Computed values

Compound  Symmetry  Case  Method  Optical constant n of the film at a wavelength of 365 nm  k_film(365 nm)
LaZnSbO  P4/nmm, #129  gap: G0W0, wavelength: 365, period: 100, width: 30, height: 150  r²SCAN with the gap of G0W0 from r²SCAN, with independent particles  4.64  1.63